Computed values

According to r²SCAN, CuMgScSe3 (space group P2_1/m, #11) has an electron mass (along a) of 0.40 m_e, an electron mass (along b) of 0.40 m_e and an electron mass (normal to the ab plane) of 7.3 m_e.
According to MACE-MPA-0 (machine-learned potential), delafossite CuO2Y (space group R-3m, #166) (under biaxial strain of +2% in the (11-20) plane, other dimensions fixed) has an energy relative to the unstrained cell of 11.76 meV/atom and a mean in-plane stress, positive in tension of 5.732 GPa.
At the HSE03 level, GaHfIr2 (space group Fm-3m, #225) shows a density of states within about 0.2 eV of the Fermi level of 0.873 states/eV per atom and a mean Fermi velocity of 3.246 10⁵ m/s.
At the r2SCAN shifted to the HSE06 gap level, CsIrO6Ta (space group Imma, #74) shows a refractive index at long wavelengths of 2.63, an electronic permittivity of 6.94, a refractive index at 589 nm of 2.75, a birefringence at long wavelengths of 0.393, a birefringence at 589 nm of 0.284 and an onset of direct absorption at 1 per μm of 1.51 eV.
According to r²SCAN, Li5YO4 (space group P2/m) has a density of 3.20 g/cm³, an energy above competing phases of 39 meV/atom and a cohesive energy of 4.76 eV/atom.
According to PET-OMATPES (a learned potential that was trained on r2SCAN), at its own relaxed structure and not DFT's, rhodochrosite (CMnO3) has an energy of formation of -1.73 eV/atom. When it is measured, the formation enthalpy is -894.1 kJ/mol (298 K).
At the r²SCAN level, B4CrMo3 (space group Cm, #8) shows a volume of 9.9 Å³/atom.
At the r²SCAN level, Ag2CdSiSe2S2 (space group Fmm2) shows an energy of formation of -0.49 eV/atom.